## In₃P₂Sb (No. 119)
DFT-r2SCAN results
formation energy: -0.3 eV/atom

## yttrium zinc oxide Y₂Zn₂O₅ (No. 164)
DFT-r2SCAN results
formation energy: -2.8 eV/atom

## Li2HfZrRh2Ge2 (P-4m2)
DFT-r2SCAN results
formation energy: -0.8 eV/atom

## Rh₂SnBi intermetallic (No. 14)
DFT-r2SCAN results
states at Fermi level with spin-orbit coupling: 0.22 per eV per atom

## ScRhZn intermetallic (No. 189)
DFT-r2SCAN results
colour CIELAB (L*): 74
colour CIELAB (a*): 0.00
colour CIELAB (b*): -7
colour CIELAB (C*): 7

## TlI (010) (Cmcm) on Cs₂PtCl₆ (110) (Fm-3m)
r²SCAN+rVV10 with HSE06 band edges results
valence offset (film less substrate): 2.35 eV

## lead ruthenium fluoride PbRuF₇ (No. 2)
r²SCAN+rVV10 results
field gradient Vzz (Pb): -24.2 ×10²¹ V/m²
field gradient's asymmetry (Pb): 0.98
field gradient Vzz (Ru): 1.26 ×10²¹ V/m²
field gradient's asymmetry (Ru): 0.14
quadrupole coupling size (Ru): 14.0 MHz
highest NQR line (Ru): 4.18 MHz

## KLiSiP₂ (No. 12)
r²SCAN shifted to the HSE06 gap results
computed onset above band gap: 0.34 eV
onset of direct absorption at 10 per μm: 2.97 eV
direct absorption at 589 nm: 1.1 per μm
efficiency of an ideal solar cell 0.5 μm thick by direct absorption: 19.9 %

## La₂Bi intermetallic (No. 139)
r²SCAN+rVV10 results
plasma frequency: 2.83 eV
rms Fermi velocity: 3.60 ×10⁵ m/s
lowest plasma frequency: 1.47 eV
highest plasma frequency: 3.31 eV

## C₆H₁₄N₄O₂ (No. 15)
r²SCAN+rVV10 shifted to the HSE06 gap results
onset of direct absorption at 1 per μm: 6.82 eV
computed onset above band gap: 0.13 eV
onset of direct absorption at 10 per μm: 6.94 eV
direct absorption at 589 nm: 0.00 per μm
efficiency of an ideal solar cell 0.5 μm thick by direct absorption: 0.0 %

## Hf on InGaP2(110)
r²SCAN with HSE06 band edges results
remark: this method failed a lab check: a barrier's change between two contacts on one III–V crystal; this method failed a lab check: a barrier's change between two nitrides or other such compounds on Si or Ge
electron barrier: 0.83 eV
hole barrier: 0.90 eV

## H₄N₂SO₂ (No. 43)
r²SCAN+rVV10 results
elastic constant (C11): 49.1 GPa
elastic constant (C12): 16.8 GPa
elastic constant (C13): 11.7 GPa
elastic constant (C22): 39.3 GPa
elastic constant (C23): 16.2 GPa
elastic constant (C33): 27.5 GPa

## Cu₂MgSbS₄ (No. 121)
DFT-r2SCAN results
colour CIELAB (L*): 60
colour CIELAB (a*): -2
colour CIELAB (b*): 0.00
colour CIELAB (C*): 2

## Mg2PdCd2 (I4/mmm)
DFT-r2SCAN results
bulk modulus: 65 GPa

## Co₂Si(P₂O₇)₂ (No. 15), at 600 K
r²SCAN+U results
median free path (heat carriers): 5.4 nm
median speed (heat carriers): 2.8 km/s
median lifetime (heat carriers): 2.1 ps

## silver bismuth aluminum sulfide Ag₂BiAlS₄ (No. 31)
DFT-r2SCAN results
bulk over shear modulus: 3.73
longitudinal sound speed: 3.56 km/s
transverse sound speed: 1.58 km/s
mean sound speed: 1.79 km/s
Debye temperature: 185 K
minimum lattice thermal conductivity: 0.45 W/(m K)

## ZrNbGa₆ intermetallic (No. 123)
DFT-r2SCAN results
bulk modulus: 122 GPa

## Sc₃Zr intermetallic (No. 59)
DFT-r2SCAN results
elastic constant (C11): 106 GPa
elastic constant (C12): 40.2 GPa
elastic constant (C13): 40.2 GPa
elastic constant (C22): 116 GPa
elastic constant (C23): 43.7 GPa
elastic constant (C33): 114 GPa

## scandium indium aluminum nitride ScIn₃AlN₅ (No. 160)
DFT-PBEsol results
volume: 14 Å³/atom

## Y₁₆C₇BiS₈ (No. 2)
DFT-HSE06 results
volume: 20 Å³/atom

## W2STe3 (Pmn21), neutral W vacancy (next to 6 Te), 24-atom cell, from the pure elements
r²SCAN+rVV10 results
formation energy: 2.4 eV

## CoNiGe2 (P21/m)
HISS+SOC results
computed band gap: 0.0 eV

## amorphous arsenic-antimony-selenium (35 at.% As, 30 at.% Sb and 35 at.% Se)
r²SCAN with HSE06's shift results
remark: a learned potential made the glass; this method failed a lab check: Tauc gap, between like materials
computed Tauc gap: 0.737 eV

## lithium lead bromide Li₂PbBr₄ (No. 12)
TM results
remark: doubtful: it relaxed to a cell whose proportions differ from the given one's by over 8%
electron effective mass: 0.42 m_e

## ZrNi₃ (0001) (P6₃/mmc)/Mg₂Sn (111) (Fm-3m) stack
r²SCAN+rVV10 results
shortest distance across: 2.51 Å
interface dipole: 1.57 eV

## Ba4Pd3Cu (Pmm2)
DFT-r2SCAN results
unscreened plasma energy of free electrons: 2.93 eV
least unscreened plasma energy over polarisations: 2.61 eV
lowest plasmon: 6.08 eV
sunlight absorbed by an opaque piece: 54 %
daylight through a 10 nm film: 39 %
width of hyperbolic range: 0.00 eV

## silver aluminum boride AgAlB₄ (No. 191)
DFT-PBEsol results
lowest optical phonon at the zone centre (negative if imaginary): -73.14 cm⁻¹

## hafnium nickel silicide Hf₂NiSi (No. 11)
DFT-r2SCAN results
states at the Fermi level per eV per atom of its element (Hf 5d): 0.80
states at the Fermi level per eV per atom of its element (Ni 3d): 0.45
states at the Fermi level per eV per atom of its element (Si 3p): 0.19

## ScTiAg4Al2 (P4/mmm)
DFT-r2SCAN results
plasma frequency: 3.89 eV
rms Fermi velocity: 5.72 ×10⁵ m/s
resistivity times mean free path: 19.1 ×10⁻¹⁶ Ω m²
lowest plasma frequency: 3.85 eV
highest plasma frequency: 3.91 eV
resistivity times mean free path along best axis: 18.7 ×10⁻¹⁶ Ω m²

## Zn2MnSe3 (Cc)
DFT-r2SCAN results
shear modulus: 23.5 GPa
Young's modulus: 62.5 GPa
Poisson ratio: 0.33
density: 4.98 g/cm³
hydrostatic bulk modulus: 60.6 GPa
universal anisotropy index: 0.79

## tantalum molybdenum sulfide Ta₃MoS₈ (No. 8)
PBEsol+DMFT at 600 K with a fixed double counting results
magnetic ions' share of the states at the poorer edge of the gap by DMFT, taken as 0 if there is no gap or a wide band sets it: 0.00 %

## film of Pt (111) on SnO₂ (110) (rutile type)
r²SCAN+rVV10 results
remark: this method failed a lab check: a work of adhesion's change between two substrates
work of separation: 1.66 J/m²
work of adhesion (at most twice the metal's surface energy): 1.66 J/m²
contact angle: 102 degrees